{"compound": "CaLaSn", "space_group": "I4/mmm", "method": "r2SCAN", "B0 [GPa]": 44}
{"compound": "Ni(BrO3)2", "space_group": "P2_1", "method": "r2SCAN+U", "B0 [GPa]": 31}
{"compound": "Sr2Bi2CuTi3O12", "space_group": "C2", "method": "r2SCAN", "B0 [GPa]": 107}
{"compound": "Sn2Se3", "space_group": "Pnma", "method": "r2SCAN+rVV10", "B0 [GPa]": 28}
{"compound": "NiGaSn", "space_group": "F-43m", "method": "r2SCAN", "B0 [GPa]": 109}
{"compound": "Y2TaNbSe8", "space_group": "C2", "method": "PET-OMAD-S (machine-learned potential)", "B0 [GPa]": 65}
{"compound": "Ba4SrAu2O8", "space_group": "I4/mmm", "method": "r2SCAN", "B0 [GPa]": 89}
{"compound": "HgBeS2", "space_group": "Pna2_1", "method": "r2SCAN", "B0 [GPa]": 76}
{"compound": "NiPd5Tl2H", "space_group": "P4/mmm", "method": "PBEsol", "B0 [GPa]": 166}
{"compound": "Mn7CrO16", "space_group": "P2/m", "method": "r2SCAN+U", "B0 [GPa]": 112}
{"compound": "Mn3B", "space_group": "Cmcm", "method": "r2SCAN", "B0 [GPa]": 112}
{"compound": "ZrTa2Al4", "space_group": "I4/mmm", "method": "r2SCAN", "B0 [GPa]": 145}
{"compound": "FeRh8", "space_group": "I4/mmm", "method": "r2SCAN", "B0 [GPa]": 263}
{"compound": "Zr3B2C2", "space_group": "R-3m", "method": "PBEsol", "B0 [GPa]": 239}
{"compound": "Ca2V3O8", "space_group": "C2/m", "method": "r2SCAN+U", "B0 [GPa]": 132}
{"compound": "γ-MgAgSb", "method": "r2SCAN+rVV10", "B0 [GPa]": 69}
{"compound": "Ta2Nb2W4B3C", "space_group": "Cm", "method": "PBEsol", "B0 [GPa]": 263}
{"compound": "Os4FeGa5", "space_group": "P4/mmm", "method": "PET-OMat-S (machine-learned potential)", "B0 [GPa]": 188}
{"compound": "Ni3Sb(PO4)4", "space_group": "Pm", "method": "r2SCAN+U", "B0 [GPa]": 66}
{"compound": "SrZn(SO4)2", "space_group": "R-3", "method": "r2SCAN", "B0 [GPa]": 68}
{"compound": "NiPSe3", "space_group": "C2/m", "method": "r2SCAN+rVV10", "B0 [GPa]": 36}
{"compound": "Pt2Ni", "space_group": "Cmcm", "method": "PBEsol", "B0 [GPa]": 262}
{"compound": "Ni3Cu7", "space_group": "C2/m", "method": "r2SCAN", "B0 [GPa]": 183}
{"compound": "Cu3In2AlO6", "space_group": "C2/m", "method": "PBEsol", "B0 [GPa]": 149}
{"compound": "BaPd3Rh4O12", "space_group": "Im-3", "method": "r2SCAN", "B0 [GPa]": 226}
{"compound": "ScCoIn2", "space_group": "Fm-3m", "method": "r2SCAN", "B0 [GPa]": 77}
{"compound": "Ca2CrSbO6", "space_group": "P2_1/m", "method": "r2SCAN+U", "B0 [GPa]": 173}
{"compound": "LaCu2SnN", "space_group": "Cmcm", "method": "r2SCAN", "B0 [GPa]": 99}
{"compound": "TaRhPtZn", "space_group": "I-4m2", "method": "r2SCAN", "B0 [GPa]": 242}
{"compound": "NaCdAs", "space_group": "P6_3mc", "method": "r2SCAN", "B0 [GPa]": 47}
{"compound": "YZr5", "space_group": "Amm2", "method": "r2SCAN", "B0 [GPa]": 82}
{"compound": "CuGa2(SeO3)4", "space_group": "P2_1/c", "method": "r2SCAN+rVV10", "B0 [GPa]": 30}